DFT results

Within HSE06+SOC, valence-band holes in Ca<sub>4</sub>BiNTe (space group Cmcm) is found to have a highest power factor over relaxation time (300 K) of 2.8 ×10¹⁰ W/(m K² s), a highest power factor over relaxation time (600 K) of 9.2 ×10¹⁰ W/(m K² s) and a highest power factor over relaxation time (900 K) of 17 ×10¹⁰ W/(m K² s). Within r²SCAN+SOC, valence-band holes in Y<sub>3</sub>Cu<sub>3</sub>Sb<sub>4</sub> (space group I-43d) (remark: The undoped crystal's own electrons and holes change the coefficient by 10 μV/K or more up to 10¹⁹ per cm³ at 600 K and up to 10²⁰ at 900 K, and the second set's often at heavier doping and lower temperature too. Those values, of which some even have their sign reversed, hang on the gap, and on giving electrons and holes the same relaxation time. r2SCAN usually makes a gap too narrow. HSE06 gives these bands a gap of 0.51 eV) is found to have a highest power factor over relaxation time (300 K) of 9.4 ×10¹⁰ W/(m K² s), a highest power factor over relaxation time (600 K) of 24 ×10¹⁰ W/(m K² s) and a highest power factor over relaxation time (900 K) of 38 ×10¹⁰ W/(m K² s). Within HSE06+SOC, electrons in Al2GeO5 (space group Cmcm) is found to have a highest power factor over relaxation time (300 K) of 2.8 ×10¹⁰ W/(m K² s), a highest power factor over relaxation time (600 K) of 7.5 ×10¹⁰ W/(m K² s) and a highest power factor over relaxation time (900 K) of 13 ×10¹⁰ W/(m K² s). Within r²SCAN+SOC, valence-band holes in HfP<sub>2</sub> (space group Pnma) (remark: The undoped crystal's own electrons and holes change the coefficient by 10 μV/K or more up to 10²¹ per cm³ at 300 K, up to 10²¹ at 600 K and up to 10²¹ at 900 K, and the second set's often at heavier doping and lower temperature too. Those values, of which some even have their sign reversed, hang on the overlap, and on giving electrons and holes the same relaxation time. r2SCAN can close a real gap. HSE06 gives these bands no gap) is found to have a highest power factor over relaxation time (300 K) of 0.011 ×10¹⁰ W/(m K² s), a highest power factor over relaxation time (600 K) of 0.19 ×10¹⁰ W/(m K² s) and a highest power factor over relaxation time (900 K) of 0.56 ×10¹⁰ W/(m K² s). Within r²SCAN+SOC, n-type carriers in Ca<sub>3</sub>Te<sub>2</sub>S (space group P-3m1) is found to have a highest power factor over relaxation time (300 K) of 11 ×10¹⁰ W/(m K² s), a highest power factor over relaxation time (600 K) of 29 ×10¹⁰ W/(m K² s) and a highest power factor over relaxation time (900 K) of 51 ×10¹⁰ W/(m K² s). Within r²SCAN+SOC, n-type carriers in TlCuPS<sub>3</sub> (space group P2<sub>1</sub>/c) is found to have a highest power factor over relaxation time (with a coefficient of at least 100 microvolt per K, 300 K) of 3.3 ×10¹⁰ W/(m K² s). Within HSE06+SOC, holes in ZnInAlTeSe3 (space group P1) is found to have a highest power factor over relaxation time (300 K) of 9.5 ×10¹⁰ W/(m K² s), a highest power factor over relaxation time (600 K) of 29 ×10¹⁰ W/(m K² s) and a highest power factor over relaxation time (900 K) of 47 ×10¹⁰ W/(m K² s). Within HSE06+SOC, n-type carriers in BaMo<sub>2</sub>O<sub>4</sub>(PO<sub>4</sub>)<sub>2</sub> (space group P2<sub>1</sub>/c) (remark: The electrons are so heavy that they may hop rather than move in bands, which the calculation assumes) is found to have a highest power factor over relaxation time (300 K) of 11 ×10¹⁰ W/(m K² s), a highest power factor over relaxation time (600 K) of 15 ×10¹⁰ W/(m K² s) and a highest power factor over relaxation time (900 K) of 15 ×10¹⁰ W/(m K² s).